Computed values

Q: What does dielectric-dependent PBE0 give for the 4H-SiC–a-Nb2Sr2O7 interface (remark: a learned potential made the glass)?
A: The calculated insulator bandgap Eg is 5.905 eV.

Task: estimate the r²SCAN result for K2BiInO4 (P2/m).
Answer: per-atom electron population of the occupied K(3p) states 5.9, occupied K 3p band center relative to the valence band maximum -13.52 eV, per-atom electron population of the occupied Bi(6s) states 1.8, occupied Bi 6s band center relative to the valence band maximum -8.72 eV, per-atom electron population of the occupied Bi(6p) states 1.4 and occupied Bi 6p band center relative to the valence band maximum -4.00 eV

Q: What does r²SCAN give for ReP2O7 (P21)?
A: The E_hull is 0.0 meV per atom, the crystal binding energy relative to isolated atoms is 5.50 eV/atom, the D_calc is 4.48 g/cc and the formation energy per atom including spin-orbit coupling is -2.069 eV/atom.

Q: What does rVV10 give for Sn4HfS4Se6 (P3m1)?
A: The mean atomic volume is 25 A^3/atom.

Task: estimate the HSE result for BaPbHf2Ge3O12 (P212121).
Answer: calculated smallest direct band-gap energy Eg,dir 5.86 eV and calculated band gap including spin-orbit coupling 5.36 eV

Task: estimate the r²SCAN result for NaCoTiSe3 (P21/m).
Answer: valence-band separation Ev1 − Ev2 within the VBM spin channel 0.16 eV

Q: What does r2SCAN shifted to the HSE06 gap give for NaGe(CO3)(PO4) (P21/m)?
A: The n∞ is 1.58, the ε∞ is 2.51, the n(589 nm) is 1.59, the long-wavelength birefringence is 0.106, the 589 nm birefringence is 0.110 and the νd is 71.

Task: estimate the GGA-PBEsol result for BaAgGe (P4/nmm).
Answer: density of states within about 0.2 eV of the Fermi energy 0.731 states/eV per atom, orientationally averaged unscreened plasma frequency 3.160 eV, ωp (basal plane) 3.740 eV, intraband plasma energy for polarisation parallel to the c axis 1.412 eV, bulk resistivity × MFP, directional mean 19.13 10⁻¹⁶ Ω m² and (ρλ)_ab 13.86 10⁻¹⁶ Ω m²

Task: estimate the GGA-PBEsol result for Al8NP7 (P-4m2) (at 1.5 GPa).
Answer: lowest q = 0 optical phonon frequency ν_opt (minus sign if imaginary) 116.7 cm^-1, average lattice thermal conductivity at 300 K 40.70 W/mK, κ_lat ⊥ c at 300 K 41.40 W/mK, κph ∥ c at 300 K 39.30 W/mK and directionally averaged lattice thermal conductivity at 300 K without isotope scattering 40.70 W/mK

Task: estimate the r²SCAN result for Y3Mg3Pt2Cu (P-62m).
Answer: total e–ph coupling constant 0.45, partial λ of the lowest three phonon branches relative to λ_tot 22 %, Tc 0.45 K, Tc (anisotropic) 0.48 K, Tc (McMillan) 0.53 K and critical temperature Tc estimated with the Allen–Dynes equation 0.53 K

Q: What does r²SCAN give for TmRhAl (Pnma)?
A: The maximum ρλ over the transport axes is 50.5 ×10⁻¹⁶ Ω m².

Q: What does r²SCAN give for PtAgZn2 (Fm-3m)?
A: The ε2^inter(0.5 eV) is 62, the ε2^inter(0.75 eV) is 38, the ε2^inter(1 eV) is 16, the ε2^inter(1.25 eV) is 8.6, the ε2^inter(1.5 eV) is 4.9 and the ε2^inter(2 eV) is 2.0.

Q: What does r²SCAN give for KSeO2Cl (P21/m)?
A: The magnitude of CQ(O) is 7.21 MHz and the max. NQR freq. (O) is 1.97 MHz.

Q: What does r2SCAN+rVV10 give for Nb6Ga3N2 (P63/mcm) (partner: Zn(0001), face: (0 0 1))?
A: The r2SCAN+rVV10 work of adhesion Wad with Zn(0001) is 3.50 J/m2 and the adhesion-to-cohesion ratio for contact with zinc (0001) at the r²SCAN-rVV10 level is 2.94.

Task: estimate the r²SCAN result for the (101) surface plane of Fe3Co (I4/mmm) (terminated by a half layer of Fe over Fe, Fe and Co).
Answer: surface energy per unit area 2.8 J/m2

Q: What does r2SCAN+rVV10 give for Ge2SbS3 (P21/m) (remark: without LO-TO splitting)?
A: The top zone-centre optical mode is 363 cm^-1.